Simulation summary

[DFT-r2SCAN] Sc3MgGa2 (space group P4/mmm): colour CIELAB (L*) = 81, colour CIELAB (a*) = 0.00, colour CIELAB (b*) = 6, colour CIELAB (C*) = 6
[DFT-r2SCAN] W2Ir2PtB5 (space group Imm2): colour CIELAB (L*) = 75, colour CIELAB (a*) = 5, colour CIELAB (b*) = -1, colour CIELAB (C*) = 5
[DFT-r2SCAN] La2NiCu3Ga4 (space group P-4m2): colour CIELAB (L*) = 79, colour CIELAB (a*) = 0.00, colour CIELAB (b*) = 5, colour CIELAB (C*) = 5
[DFT-r2SCAN] hexagonal AgZn₃Al₃ (space group P6₃/m): colour CIELAB (L*) = 95, colour CIELAB (a*) = 0.00, colour CIELAB (b*) = 0.00, colour CIELAB (C*) = 0.00
[DFT-r2SCAN] orthorhombic NbCuP₂ (space group Pnma): colour CIELAB (L*) = 76, colour CIELAB (a*) = 0.00, colour CIELAB (b*) = 1, colour CIELAB (C*) = 1
[DFT-r2SCAN] tetragonal Hf₄Zr₅ (space group I4/mmm): colour CIELAB (L*) = 78, colour CIELAB (a*) = 2, colour CIELAB (b*) = 4, colour CIELAB (C*) = 4
[DFT-r2SCAN] Sc4CoRh3 (space group P4/mmm): colour CIELAB (L*) = 71, colour CIELAB (a*) = 5, colour CIELAB (b*) = 7, colour CIELAB (C*) = 9
[DFT-r2SCAN] hexagonal Au₂Zn (space group P6₃/mmc): colour CIELAB (L*) = 89, colour CIELAB (a*) = 2, colour CIELAB (b*) = 16, colour CIELAB (C*) = 16
[DFT-r2SCAN] monoclinic La₃Pd₄Ag₂ (space group C2/m): colour CIELAB (L*) = 74, colour CIELAB (a*) = 4, colour CIELAB (b*) = 4, colour CIELAB (C*) = 5
[DFT-r2SCAN] tetragonal Ba₂CaLa (space group P4mm): colour CIELAB (L*) = 80, colour CIELAB (a*) = -3, colour CIELAB (b*) = 5, colour CIELAB (C*) = 6
[DFT-r2SCAN] hexagonal Mg₃Zr₄ (space group P6₃/m): colour CIELAB (L*) = 80, colour CIELAB (a*) = 0.00, colour CIELAB (b*) = -3, colour CIELAB (C*) = 3
[DFT-r2SCAN] hexagonal Ca₃PtSn₃Ge₂ (space group P-62m): colour CIELAB (L*) = 79, colour CIELAB (a*) = 2, colour CIELAB (b*) = 2, colour CIELAB (C*) = 3
[DFT-r2SCAN] trigonal thulium trihydride (TmH₃) (space group P-3c1): colour CIELAB (L*) = 58, colour CIELAB (a*) = 0.00, colour CIELAB (b*) = -4, colour CIELAB (C*) = 4
[DFT-r2SCAN] tetragonal Rh₄BeSi₂ (space group P4/mmm): colour CIELAB (L*) = 75, colour CIELAB (a*) = 2, colour CIELAB (b*) = 4, colour CIELAB (C*) = 5
[DFT-r2SCAN] monoclinic TiPt₂Zn₃ (space group C2/m): colour CIELAB (L*) = 79, colour CIELAB (a*) = -1, colour CIELAB (b*) = 1, colour CIELAB (C*) = 1
[DFT-r2SCAN] tetragonal BaAuInGe₂ (space group I4mm): colour CIELAB (L*) = 79, colour CIELAB (a*) = -1, colour CIELAB (b*) = 8, colour CIELAB (C*) = 8